Simulation summary

NiMn5O12 (space group C2/m) | r2SCAN+U+rVV10 shifted to the HSE06 gap | refractive index at 589 nm normal to the ab plane 2.31 | refractive index at 589 nm for light polarized along b 2.95 | refractive index at 589 nm for light polarized along a 2.95
CsRu(NH3)6(ClO4)2Cl2 (space group R-3) | r2SCAN+rVV10 | energy offset ΔE to the next same-spin valence band 0.00 eV | absolute VBM↑–VBM↓ separation 0.45 eV